First-principles data

Al5P2As3 [C2] by PBEsol => cell volume V 436.9 Å³, number of formula units Z 2, volume per atom 21.84 Å³
U3O8 [Cmcm] by r2SCAN+U => unit-cell volume 679.8 Å³, number of formula units Z 4
Hf1 Mo1 N2 [P-6m2, hexagonal] by PBEsol => unit cell volume 49.35 Å³, number of formula units Z 1, volume per atom 12.34 Å³
rock-salt TaC [Fm-3m] by PBE => unit-cell volume 89.85 Å³, number of formula units Z 4
Au2 Cl6 Sn1 Sr1 [R-3, rhombohedral] by rev-vdW-DF2 => conventional cell volume (hexagonal axes) 868.9 Å³, number of formula units Z 3
CuPt-ordered InAlP2 [R3m] by PBEsol => volume of the conventional unit cell (hexagonal axes) 273.1 Å³, number of formula units Z 3
Bi1 Te1 Tl3 [P2$_{1}$/m, monoclinic] by r²SCAN => volume of the conventional unit cell 356.2 Å³, number of atoms in the cell 10
B6 Mo1 Ti2 [P6/mmm, hexagonal] by r²SCAN => unit-cell volume 76.77 Å³, number of atoms in the cell 9, volume per atom 8.530 Å³
As2 Ga3 Sb1 [P3m1, trigonal] by MACE-MPA-0 (machine-learned potential) => unit-cell volume 154.2 Å³, number of formula units Z 1, volume per atom 25.71 Å³
simple cubic Se by LDA => unit-cell volume 21.15 Å³, number of atoms in the cell 1
Li2CdSiS4 [Pmn21] by HSEsol => cell volume (16 atoms) 322.6 Å³
Ag2 Cu4 Ni1 [I4mm, tetragonal] by PET-OMat-S (machine-learned potential) => unit cell volume 186.8 Å³, number of formula units Z 2, volume per atom 13.34 Å³